Computed values

Task: estimate the PET-OMAD-S (machine-learned potential) result for WTeO6 (Fm-3m, No. 225).
Answer: volume of the conventional unit cell 452.3 Å³ and number of formula units Z 4

Q: What does DFT-r2SCAN give for Y6Co2Ge (Immm)?
A: The volume of the conventional unit cell is 886.7 Å³ and the number of formula units Z is 4.

Task: estimate the DFT-PBEsol result for Cd6Zn2S3Se5 (R3m).
Answer: volume of the conventional unit cell (hexagonal axes) 972.7 Å³ and number of formula units Z 3

Q: What does PET-OMat-S (machine-learned potential) give for Ge2N2O (Cmc2_1, No. 36)?
A: The volume of the conventional unit cell (Z = 4) is 285.9 Å³ and the volume per atom is 14.29 Å³.